crystal  space group  functional  result
Ba3SnP3  No. 14  r2SCAN+rVV10  energy above the convex hull 0.0 meV per atom; cohesion energy 4.09 eV per atom; crystallographic density D_x 4.70 g/cm^3; heat of formation with spin-orbit effects included -1.116 eV per atom
2H-AuAlO2  P63/mmc  HSE06  calculated smallest direct band-gap energy E_g,dir 2.64 eV